crystal & space group & method & remark & result \\
\hline
α-PbO2-type germanium oxide & - & CHGNet 0.3.0+D3(BJ) (machine-learned potential) & - & cell volume (12 atoms) 112.4 Å³; volume per atom 9.366 Å³ \\
Zr$_4$TiIn$_3$ & No. 139 & r²SCAN & - & cell volume (16 atoms) 344.2 Å³ \\
chalcopyrite zinc silicon diarsenide & - & HSE06+D3 & - & cell volume (Z = 4) 332.8 Å³; volume per atom 20.80 Å³ \\
KLaCs$_2$I$_6$ & No. 146 & PET-OMAD-S+D3(BJ) (machine-learned potential) & doubtful: it relaxed to a cell whose proportions differ from the given one's by over 8% & cell volume (hexagonal axes) 1349 Å³; number of atoms in the cell 30 \\
WMo$_2$N$_3$ & No. 194 & PET-OMat-S (machine-learned potential) & - & cell volume 121.2 Å³; number of atoms in the cell 12; volume per atom 10.10 Å³ \\
Sr$_3$LaTaAl$_3$O$_{12}$ & No. 38 & vdW-DF-C09 & - & cell volume 458.5 Å³; number of atoms in the cell 40 \\
MnTe & P63/mmc & MACE-MPA-0 (machine-learned potential) & - & cell volume (Z = 2) 95.67 Å³ \\
CsNa$_2$TaSe$_3$S & No. 8 & PBEsol & - & cell volume 499.0 Å³; number of atoms in the cell 16; volume per atom 31.19 Å³ \\
skutterudite cobalt triarsenide & No. 204 & PBE & - & cell volume 564.5 Å³; number of atoms in the cell 32; volume per atom 17.64 Å³ \\
GeSiO4 & F-43m & SevenNet-0+D3(BJ) (machine-learned potential) & - & cell volume (24 atoms) 456.2 Å³ \\
Ru$_2$IrCo & No. 187 & r²SCAN & - & cell volume (Z = 2) 104.9 Å³; volume per atom 13.12 Å³ \\
ordered Hg$_{0.4}$Zn$_{0.6}$S$_{0.8}$Se$_{0.2}$ & No. 160 & Stillinger-Weber (force field) & - & cell volume (hexagonal axes) 672.8 Å³; number of atoms in the cell 30 \\